Simulation summary

NaLi2Y3S6 (C2/m) / GGA-PBEsol / mean electronic relative permittivity 5.856 / mean linear thermal expansion coefficient at 300 K 21.75 10⁻⁶/K / mean Grüneisen parameter at 300 K 1.705 / heat capacity at constant pressure at 300 K 286.1 J/(mol K) / entropy at 298.15 K 354.1 J/(mol K) / long-wavelength refractive index (mean over directions) 2.420